{"formula": "Na2UPu2Se6", "sg": "C2/m", "xc": "r²SCAN+rVV10", "sizes of spin moments (with spin-orbit coupling, U) [μB]": 1.90, "sizes of spin moments (with spin-orbit coupling, Pu) [μB]": 4.62, "net spin moment (with spin-orbit coupling) [μB per formula unit]": 11.58}
{"formula": "Li4MnIrO6", "sg": "C2, no. 5", "xc": "r²SCAN+U", "sizes of spin moments (with spin-orbit coupling, Mn) [μB]": 2.71}